Calculated properties

Rh7Zr4Si6 (No. 229) by DFT (r2SCAN) → unit cell volume (Z = 2) 518.8 Å³, volume per atom 15.26 Å³
Hg2CuBS4 (No. 82) by DFT (r2SCAN) → cell volume 307.5 Å³, number of atoms in the cell 16, volume per atom 19.22 Å³
Ag2CdSiSSe3 (Cm) by DFT (r2SCAN) → unit cell volume (Z = 2) 396.4 Å³, volume per atom 24.77 Å³
WMnMg2O6 (No. 146) by r2SCAN+U → unit cell volume (hexagonal axes) 651.0 Å³, number of atoms in the cell 60
Ni5CaSi3 (No. 63) by DFT (r2SCAN) → cell volume (Z = 4) 489.2 Å³, volume per atom 13.59 Å³
AlGaSb2 (No. 156) by revPBE → cell volume 122.8 Å³, number of formula units Z 1, volume per atom 30.71 Å³
NbTiSiGe (No. 35) by DFT (r2SCAN) → volume of the unit cell 126.4 Å³, number of atoms in the cell 8
Al2GaInO6 (No. 146) by PET-OMat-S (machine-learned potential) → unit cell volume (hexagonal axes) 303.7 Å³, number of formula units Z 3
SiSe2 (No. 72) by hybrid DFT (HSE06) → cell volume (Z = 4) 426.6 Å³
ZnSiO3 (No. 19) by DFT (r2SCAN) → volume of the unit cell (Z = 4) 254.8 Å³
C14H10N6S4Zn (No. 18) by r2SCAN+rVV10 → cell volume 876.4 Å³, number of formula units Z 2
CuIrS4 (No. 10) by PBE0 → unit cell volume 106.5 Å³, number of atoms in the cell 6, volume per atom 17.74 Å³
RhIrW2 (No. 65) by PET-MAD-S 1.6 (machine-learned potential) → cell volume (Z = 2) 118.6 Å³
orthorhombic FeLuO3 (No. 62) by r2SCANh → unit-cell volume 217.0 Å³, number of atoms in the cell 20
ZrHf3Cl8 (No. 160) by r2SCAN+D3(BJ) → conventional cell volume (hexagonal axes, 36 atoms) 753.2 Å³, volume per atom 20.92 Å³
CdK4AsP (No. 160) by DFT-PBEsol → unit cell volume (hexagonal axes) 762.4 Å³, number of atoms in the cell 21
Zn3Te2S (No. 119) by r2SCAN+rVV10 → volume of the unit cell (12 atoms) 299.6 Å³
Zr3HfBa4O12 (No. 229) by DFT-PBE → unit cell volume 607.8 Å³, number of formula units Z 2
cubic antiperovskite Ca3GeO (No. 221) by HSE03 → cell volume 105.6 Å³, number of formula units Z 1
Lu3CuS3Te2 (P-62m) by DFT (LDA) → cell volume (Z = 1) 305.0 Å³
Ag2RhLa3 (No. 65) by DFT (r2SCAN) → cell volume (24 atoms) 620.2 Å³
B2NAs (Amm2) by GFN1-xTB (tight binding) (remark: doubtful: it relaxed to a cell whose proportions differ from the given one's by over 8%) → unit cell volume (Z = 2) 93.12 Å³
MgCd2Cl6 (P-31m) by PBE+D3(BJ) → unit cell volume 217.3 Å³, number of atoms in the cell 9
InGaAsSb (Pm) by DFT-PBEsol → unit cell volume 227.4 Å³, number of formula units Z 2, volume per atom 28.43 Å³
CdMn3Mg4S4Te4 (No. 8) by SevenNet-0 (machine-learned potential) → unit cell volume (Z = 2) 891.4 Å³
MgSnPb2Se4 (No. 6) by DFT (r2SCAN) → cell volume (Z = 1) 254.5 Å³
Sc4Pt3Zn (P4/mmm) by DFT (r2SCAN) → unit-cell volume (Z = 1) 143.1 Å³
Li3NiGa2 (P3m1) by DFT (r2SCAN) → volume of the conventional unit cell (6 atoms) 77.58 Å³, volume per atom 12.93 Å³
AlGaPt2Sr2 (No. 72) by DFT (r2SCAN) → unit cell volume 559.5 Å³, number of formula units Z 4
cubic ScN by PET-OMat-S (machine-learned potential) → volume of the unit cell (8 atoms) 92.23 Å³
ZrHfO4 (No. 7) by DFT-PBE → unit-cell volume 142.2 Å³, number of atoms in the cell 12
A15 V3Sb (Pm-3n) by DFT (r2SCAN) → conventional cell volume (Z = 2) 118.0 Å³, volume per atom 14.75 Å³